{"formula": "CaB2S4", "sg": "I4/m", "xc": "r2SCAN", "cell volume V [Å³]": 262.0, "number of atoms in the cell": 14}
{"formula": "half-Heusler IrTaGe", "xc": "r²SCAN+rVV10", "cell volume V [Å³]": 212.6, "number of atoms in the cell": 12}